We ran DFT-r2SCAN on Ba4Mg3Zn (space group Pmm2) and found that its computed energy gap is 0.0 eV.
When H8 N2 S5 (space group P2$_1$/c) is calculated with DFT-HSE06, the computed energy gap is 3.2 eV.
When NiAlIrO$_6$ (nickel aluminum iridium oxide) (space group P-31c) is calculated with DFT-HSE06, the computed energy gap is 0.0 eV.
When Ag2 Ga1 Sb1 Te4 (space group C2) is calculated with DFT-PBEsol, the computed energy gap is 0.3 eV.
We ran DFT-PBEsol on Ni2AuCuIn2 (space group P-6m2) and found that its computed energy gap is 0.0 eV.
When LiCuGa$_2$Se$_4$ (lithium copper gallium selenide) (space group I-4) (+1.5% strain applied along the [110] axis) is calculated with DFT-HSE06, the computed energy gap is 2.1 eV.
We ran DFT-HSE06 on Fe$_3$RhAs$_8$ (iron rhodium arsenide) (space group P2/m) and found that its computed energy gap is 0.0 eV.
We ran DFT-HSE06 on AuInTe$_4$ (gold indium telluride) (space group C2/m) and found that its computed energy gap is 0.0 eV.
When intermetallic Y$_2$Mg$_3$Ga$_4$ (space group Cmce) is calculated with DFT-r2SCAN, the computed energy gap is 0.0 eV.
When VMoNbC$_3$ (vanadium molybdenum niobium carbide) (space group Imm2) is calculated with HISS+SOC, the computed energy gap is 0.0 eV.
We ran HSE12s on SrCu4P2 (space group R-3m) and found that its computed energy gap is 0.0 eV.
When intermetallic PtCd$_3$ (space group P4/mmm) is calculated with DFT (LDA), the computed energy gap is 0.0 eV.
When Bi4 Si1 Te7 (space group P-3m1) is calculated with DFT-HSE06, the computed energy gap is 0.9 eV.
When hcp Ar (space group P63/mmc) is calculated with DFT (LDA), the computed energy gap is 8.4 eV. As measured, Ar (solid, Fm-3m) has a band gap of 14.16 eV (4.2 K, exciton absorption series limit).
We ran HSE06+D3(BJ) on Zr3Te5Se (space group R3) (on the lattice of Pt3Te5Se) and found that its computed energy gap is 0.0 eV.
We ran G0W0 from r2SCAN, plus r2SCAN's shift by spin-orbit coupling on P1 Rb1 Se6 (space group Pca2$_1$) (geometry from r2SCAN plus rVV10 nonlocal correlation) and found that its computed energy gap is 2.9 eV.
We ran r2SCAN+rVV10 on ordered RbI$_{0.25}$Cl$_{0.75}$ (space group I4/mmm) and found that its computed energy gap is 4.8 eV.
We ran DFT-HSE06 on Heusler ScCu$_2$In (space group Fm-3m) and found that its computed energy gap is 0.0 eV.
We ran DFT-r2SCAN on Mg1 Mn4 Se2 Te3 (space group I-4m2) (without spin polarization) and found that its computed energy gap is 0.0 eV.
We ran DFT-HSE06 on S (space group Cc) and found that its computed energy gap is 2.9 eV. Measurements on S (Fddd) find a band gap of 2.65 eV (298 K).
When K$_3$Tl$_3$MnO$_8$ (potassium thallium manganese oxide) (space group R-3m) is calculated with DFT-r2SCAN, the computed energy gap is 1.4 eV.
When intermetallic WRu$_5$ (space group Amm2) is calculated with DFT-r2SCAN, the computed energy gap is 0.0 eV.
When In$_2$BiSe (indium bismuth selenide) (space group I4$_1$/amd) is calculated with HSE06 with spin-orbit coupling, the computed energy gap is 0.0 eV.
We ran DFT-r2SCAN on Sr$_2$Cu$_4$InGe$_3$ (strontium copper indium germanide) (space group P-4m2) and found that its computed energy gap is 0.0 eV.
We ran DFT-HSE06 on SnO$_2$ (tin oxide) (space group P3$_2$21) and found that its computed energy gap is 3.3 eV. Experimentally, SnO2 (tetragonal) has a band gap of 3.6 eV (bulk value).
When ordered Ba$_{0.25}$Ca$_{0.75}$Se (space group P4/mmm) is calculated with DFT-HSE06, the computed energy gap is 2.8 eV.
When intermetallic TaNb$_2$Mo$_{13}$ (space group P4/mmm) is calculated with DFT-HSE06, the computed energy gap is 0.0 eV.
When intermetallic GdNiBi$_2$ (space group P4/nmm) is calculated with DFT-HSE06, the computed energy gap is 0.0 eV.
When cubic Y$_2$O$_3$ (space group Ia-3) is calculated with DD-r2SCANH with spin-orbit coupling, the computed energy gap is 6.8 eV. Experimentally, it has a band gap of 5.6 eV (approximate).
When C14 Be$_2$W is calculated with DFT-HSE06, the computed energy gap is 0.0 eV.
When Pb1 Se2 Te2 Zn3 (space group Amm2) is calculated with DD-RSH-CAM, the computed energy gap is 1.7 eV.
When intermetallic Mg$_6$AuGa$_2$ (space group P-62m) is calculated with DFT-r2SCAN, the computed energy gap is 0.0 eV.